Compound; Symmetry; Functional; Result
AgMgPt2O6; Cmmm; r2SCAN; "average atomic basin volume of silver from Bader analysis 16.0 Å3; average atomic basin volume of magnesium from Bader analysis 5.2 Å3; average atomic basin volume of platinum from Bader analysis 13.4 Å3; average atomic basin volume of oxygen from Bader analysis 11.2 Å3"
orthorhombic Cu2Ag3Au2; Cmmm, No. 65; r2SCAN; "average atomic basin volume of copper from Bader analysis 11.3 Å3; average atomic basin volume of silver from Bader analysis 16.5 Å3; average atomic basin volume of gold from Bader analysis 19.1 Å3"
orthorhombic TbAl4; Imma, No. 74; r2SCAN; "average atomic basin volume of terbium from Bader analysis 17.9 Å3; average atomic basin volume of aluminum from Bader analysis 19.1 Å3"
tetragonal TiRuPdAl; P4mm, No. 99; r2SCAN; "average atomic basin volume of titanium from Bader analysis 9.2 Å3; average atomic basin volume of ruthenium from Bader analysis 21.0 Å3; average atomic basin volume of palladium from Bader analysis 20.7 Å3; average atomic basin volume of aluminum from Bader analysis 6.7 Å3"
orthorhombic Mg2ZrZn; Pmma, No. 51; r2SCAN; "average atomic basin volume of magnesium from Bader analysis 11.9 Å3; average atomic basin volume of zirconium from Bader analysis 25.5 Å3; average atomic basin volume of zinc from Bader analysis 30.4 Å3"
hexagonal Ba2NiCuAs2; P-6m2, No. 187; r2SCAN; "average atomic basin volume of barium from Bader analysis 26.7 Å3; average atomic basin volume of nickel from Bader analysis 18.5 Å3; average atomic basin volume of copper from Bader analysis 18.2 Å3; average atomic basin volume of arsenic from Bader analysis 28.5 Å3"
cubic SrLaNi4; F-43m, No. 216; r2SCAN; "average atomic basin volume of strontium from Bader analysis 15.7 Å3; average atomic basin volume of lanthanum from Bader analysis 20.3 Å3; average atomic basin volume of nickel from Bader analysis 15.5 Å3"
monoclinic CrAu8Ga2; C2/m, No. 12; r2SCAN; "average atomic basin volume of chromium from Bader analysis 11.2 Å3; average atomic basin volume of gold from Bader analysis 19.3 Å3; average atomic basin volume of gallium from Bader analysis 12.5 Å3"
orthorhombic Cs2AgHgBr5; Cmc21, No. 36; r2SCAN+rVV10; "average atomic basin volume of cesium from Bader analysis 37.6 Å3; average atomic basin volume of silver from Bader analysis 25.0 Å3; average atomic basin volume of mercury from Bader analysis 22.2 Å3; average atomic basin volume of bromine from Bader analysis 38.6 Å3"
monoclinic KLiCeS3; P21/m, No. 11; r2SCAN+rVV10; "average atomic basin volume of potassium from Bader analysis 21.7 Å3; average atomic basin volume of lithium from Bader analysis 3.4 Å3; average atomic basin volume of cerium from Bader analysis 18.6 Å3; average atomic basin volume of sulfur from Bader analysis 35.0 Å3"
cubic ScCoRuSi; F-43m, No. 216; r2SCAN; "average atomic basin volume of scandium from Bader analysis 8.8 Å3; average atomic basin volume of cobalt from Bader analysis 12.9 Å3; average atomic basin volume of ruthenium from Bader analysis 17.5 Å3; average atomic basin volume of silicon from Bader analysis 13.3 Å3"
Ba3Sn2As4; C2/c; r2SCAN+rVV10; "average atomic basin volume of barium from Bader analysis 29.6 Å3; average atomic basin volume of tin from Bader analysis 26.0 Å3; average atomic basin volume of arsenic from Bader analysis 40.0 Å3"